Simulation summary

## CdSnZn2Te4 (I-4), Ga substituting for Cd, 1 in 4
HSE06 results
remark: doubtful
ΔE_sub: 1.20 eV

## AgNCO (P21/m), Cr-for-Ag substitution, 1 in 8
r2SCAN results
remark: doubtful: it includes the strain energy of another functional's geometry
ΔE_sub: -0.17 eV

## HfZr2TaSe8 (P2/m), S-for-Se substitution (site 3 of 4), 1 in 16
r2SCAN+rVV10 results
ΔE_sub: -0.42 eV

## Hf3Si2 (P4/mbm), Zn substituting for Si, 1 in 12
rMS-RPBEl results
remark: doubtful: it includes the strain energy of another functional's geometry
ΔE_sub: 1.48 eV

## Ba4Ta2O9 (P63/m), Ru substituting for Ta, 1 in 4
SevenNet-l3i5 (machine-learned potential) results
ΔE_sub: 7.41 eV

## cubic Laves phase TiCr2, Si-for-Ti substitution, 1 in 8
PET-OMat-S (machine-learned potential) results
ΔE_sub: 0.10 eV

## SrTa4O11 (P6322), Fe-for-Ta substitution (site 2 of 2), 1 in 8
PBEsol results
ΔE_sub: 7.56 eV

## LuAgTe2 (P-3m1), I-for-Te substitution, 1 in 18
HSE06 results
ΔE_sub: 0.82 eV